First-principles data

At the r2SCAN meta-GGA level, FeMn2Si (110) [F-43m, cubic] (remark: on (110), next to Fe and Mn) shows a r2SCAN final-state (FS) energy of NH3 split into neighbouring adsorbates of -1.19 eV.